Compound  Symmetry  System  Theory  Remark  Result
NiGe/Ga2AsSb(001) Schottky junction  -  -  r2SCAN meta-GGA  -  energy per unit interface area 0.978 J/m²
Ca3Al2C2O2  R-3m  (10-17) surface  r2SCAN meta-GGA  -  E_surf 1.06 J/m²
hexagonal ZrB2(0001)/tetragonal BaCu2O2(112) interface  -  -  r2SCAN+rVV10  this method failed a lab check: work of separation  work of separation 3.75 J/m²
CuTaO3  Pnma  -  r2SCAN with spin–orbit coupling  The undoped crystal's own electrons and holes change the coefficient by 10 μV/K or more up to 10¹⁸ per cm³ at 600 K and up to 10²⁰ at 900 K, and the second set's often at heavier doping and lower temperature too. Those values, of which some even have their sign reversed, hang on the gap, and on giving electrons and holes the same relaxation time. r2SCAN usually makes a gap too narrow. HSE06 gives these bands a gap of 2.03 eV; The holes are so heavy that they may hop rather than move in bands, which the calculation assumes  a-axis electrical conductivity per relaxation time σ/τ of the undoped material at 600 K 0.0076 ×10¹⁸ per Ω m s; a-axis electrical conductivity per relaxation time σ/τ of the undoped material at 900 K 0.24 ×10¹⁸ per Ω m s; σ_bb/τ at zero doping and T = 600 K 0.0053 ×10¹⁸ per Ω m s; σ_bb/τ at zero doping and T = 900 K 0.18 ×10¹⁸ per Ω m s; intrinsic electrical conductivity in the c direction divided by the relaxation time at 600 K 0.0056 ×10¹⁸ per Ω m s; intrinsic electrical conductivity in the c direction divided by the relaxation time at 900 K 0.17 ×10¹⁸ per Ω m s